| Formula | Symmetry | Functional | E_form [eV atom⁻¹] |
|---|---|---|---|
| PrFe2Ga8 | Pbam | r²SCAN | -0.28 |